First-principles data

Crystal & Space group & System & Functional & Remark & CBM depth below vacuum [eV] \\
\hline
YH$_3$ & P6$_3$cm & (10-10) face, outermost layer H, subsurface YH, H and YH$_3$, from the bulk band edges & HSE06 & - & 2.6 \\
VBiCaO$_5$ & Pbca & (010) face, outermost layer O, subsurface Ca, from the bulk band edges & HSE06 & - & 2.3 \\
SnNiTh & F-43m & (111) face, outermost layer Th, subsurface Ni, from the bulk band edges & HSE06 & - & 2.3 \\
Na5Al3F14 & P4/mnc & (101) surface, ending in F over F and F, from the bulk band edges & HSE06 & - & 1.3 \\
HgCs$_2$I$_4$ & P2$_1$/m & (001) face, outermost layer Cs, subsurface I, from the bulk band edges & HSE06 & - & 2.7 \\
Sr4Sn3O10 & I4/mmm & (100) surface, ending in Sr4Sn3O10 over Sr4Sn3O10, from the bulk band edges & HSE06 & - & 2.0 \\
CuC$_4$N$_2$H$_4$Cl$_2$ & C2/m & (100) face, outermost layer 2 H, subsurface Cl, from the bulk band edges & HSE06 & - & 3.9 \\
Nb$_8$Li$_7$O$_{24}$ & P1 & (001) face, outermost layer LiO, subsurface O, from the bulk band edges & HSE06 & - & 5.0 \\
GeP & - & As substituting for P in a sheet, 1 in 18 & PBEsol & - & 4.5 \\
Cr$_4$GeS$_8$ & F-43m & (100) face, outermost layer 2 S, subsurface 2 S and 2 Cr, from the bulk band edges & HSE06 & - & 5.4 \\
SiTe$_2$ & I-42d & (001) face, outermost layer 2 Te, subsurface Si, from the bulk band edges & HSE06 & - & 4.1 \\
In$_3$ZnAsTe$_4$ & P1 & (2-10) face, outermost layer ZnIn$_3$AsTe$_3$, subsurface Te, from the bulk band edges & HSE06 & - & 4.1 \\
Al$_3$In$_2$P$_2$As$_3$ & C2 & (100) face, t$_{film}$ = 9.1 Å & PBEsol & - & 3.9 \\
ZnCdMg$_2$S$_4$ & I-42m & (101) face, outermost layer a half-occupied layer of S, subsurface Mg, from the bulk band edges & r2SCAN & - & 3.8 \\
Cd$_4$OS$_3$ & Pmn2$_1$ & (010) face, outermost layer Cd, subsurface S, from the bulk band edges & HSE06 & - & 4.7 \\
KGeNO & Pca2$_1$ & (100) face, t$_{film}$ = 11.5 Å & LDA & - & 2.6 \\
Rb2SiF6 & Fm-3m & (331) surface, ending in 2 F over Rb, from the bulk band edges & r2SCAN & - & 0.4 \\
TaON & C2/m & (100) face, outermost layer N, subsurface Ta, from the bulk band edges & HSE06 & - & 4.2 \\
CaMg2F6 & C2/m & (20-1) surface, ending in F over Mg, from the bulk band edges & r2SCAN & - & 1.2 \\
Lu$_2$BaO$_4$ & Pnma & (001) face, outermost layer O, subsurface BaO, from the bulk band edges & HSE06 & - & 0.9 \\
K2NaAlP2 & Ibam & (010) surface, ending in K over P, from the bulk band edges & HSE06 & - & -0.3 \\
ThCaI$_6$ & C2/m & sheet, 1-layer-thick film & HSE06+D3(BJ) & - & 3.4 \\
AlGa$_2$InO$_6$ & C2/c & (001) face, outermost layer O, subsurface 2 O, from the bulk band edges & r2SCAN & - & 4.7 \\
TiBa$_4$P$_4$ & P-43n & (100) face, outermost layer 4 Ba (out of Ba$_4$P$_2$), subsurface 2 Ba, 2 P, 4 P and 3 Ti, from the bulk band edges & HSE06 & - & 1.0 \\
YLaO$_3$ & Ibca & (101) face, outermost layer YO$_2$, subsurface La$_2$O$_2$, from the bulk band edges & HSE06 & - & 0.1 \\
AlMg$_2$NaSe$_4$ & I-42m & (100) face, t$_{film}$ = 9.4 Å & HSE06 & - & 3.7 \\
Al$_2$ZnSe$_2$S$_2$ & C2 & (100) face, outermost layer Se (out of SeS), subsurface S (out of SeS) and ZnAl$_2$, from the bulk band edges & HSE06 & - & 4.1 \\
ZnCN$_2$ & R-3m & (11-20) face, t$_{film}$ = 9.7 Å & PBEsol & - & 3.7 \\
Pb$_2$SSe & I4$_1$/amd & (001) face, t$_{film}$ = 9.0 Å & PBEsol & - & 3.8 \\
AuGeP & C2 & (110) face, outermost layer Ge, subsurface Au, from the bulk band edges & HSE06 & - & 4.0 \\
CuAgF$_3$ & Pnma & (100) face, t$_{film}$ = 5.5 Å & HISS & doubtful & 4.1 \\
Al$_4$GaN$_5$ & I4/m & (110) face, t$_{film}$ = 9.1 Å & vdW-DF3-opt2 & - & 3.1 \\